{"compound": "monoclinic ZrO₂", "system": "nitrogen substitutional on oxygen paired with a carbon substitutional on oxygen", "method": "DFT-HSE06", "remark": "a level of C_O–N_O may be missing", "net spin moment (charge +5) [μB]": 0, "net spin moment (charge +3) [μB]": 0, "net spin moment (charge +2) [μB]": 1, "net spin moment (charge +1) [μB]": 0, "net spin moment (charge -3) [μB]": 0}